Simulation summary

La3Mg in I4/mmm / r2SCAN / unit cell volume (Z = 2) 267.3 Å³
HfTiSn4 in I422 / r2SCAN / unit cell volume 295.5 Å³ / number of formula units Z 2
Mn5Sc2O8 in Cmmm / HSE06 / unit cell volume 346.5 Å³ / number of atoms in the cell 30
rhombohedral perovskite LaAlO3 / MACE-MPA-0 (machine-learned potential) / unit cell volume (hexagonal axes, 30 atoms) 335.2 Å³ / volume per atom 11.17 Å³
Ti4InC2P in P-6m2 / r2SCAN / unit cell volume 110.7 Å³ / number of atoms in the cell 8
Sr2Ga3Al5 in P-4m2 / r2SCAN / unit cell volume 214.9 Å³ / number of formula units Z 1 / volume per atom 21.49 Å³
BaPtSn2Bi in I4mm / r2SCAN / unit cell volume 285.9 Å³ / number of formula units Z 2
In3Ga2As2Sb3 in C2 / N12 / unit cell volume 590.4 Å³ / number of formula units Z 2 / volume per atom 29.52 Å³
Ta11Au2C9 in R3m / r2SCAN / unit cell volume (hexagonal axes, Z = 3) 823.0 Å³ / volume per atom 12.47 Å³
RhPt3 in Pm-3m / PBEsol / unit cell volume 58.58 Å³ / number of formula units Z 1
Ta3Mo4 in R3m / r2SCAN / unit cell volume (hexagonal axes, 21 atoms) 347.9 Å³ / volume per atom 16.57 Å³
PdPtZn10 in C2/m / PBEsol / unit cell volume (Z = 2) 329.5 Å³ / volume per atom 13.73 Å³
BeZr6Cl12 in R-3 / r2SCAN+rVV10 / unit cell volume (hexagonal axes) 1323 Å³ / number of formula units Z 3 / volume per atom 23.21 Å³
RbKO2 in Imm2 / r2SCAN / unit cell volume 165.2 Å³ / number of formula units Z 2
CrFe2Al in Fm-3m / PBEsol / unit cell volume (16 atoms) 175.2 Å³ / volume per atom 10.95 Å³
Ni3Ga in Pm-3m / PBEsol / unit cell volume 43.96 Å³ / number of atoms in the cell 4